BaSn₂F₆ in Immm was studied in r2SCAN meta-GGA, where its volume equals 18 Å³ per atom.